[PBEsol] orthorhombic Sr2In2Se5 (space group #46): effective mass of electrons = 0.26 m_0
[r²SCAN, without spin-orbit coupling, over all directions] orthorhombic ScInS3 (space group #36): effective mass of electrons = 1.19 m_0